Simulation summary

- Rb2TcCl2F4 [C2/m]: r2SCAN shifted to the HSE06 gap direct absorption onset at α = 1 μm⁻¹ 4.25 eV, theoretical optical absorption onset relative to E_g 0.36 eV, direct absorption onset at α = 10 μm⁻¹ 5.73 eV, α_direct at λ = 589 nm 0.00 per μm, photovoltaic efficiency limit of a 0.5 μm film from direct optical transitions 0.0 %
- hexagonal AlMnLa3Se7 [P6_3]: r2SCAN+rVV10 shifted to the HSE06 gap direct absorption onset at α = 1 μm⁻¹ 2.92 eV, theoretical optical absorption onset relative to E_g 0.10 eV, direct absorption onset at α = 10 μm⁻¹ 3.24 eV, α_direct at λ = 589 nm 0.00 per μm, photovoltaic efficiency limit of a 0.5 μm film from direct optical transitions 5.3 %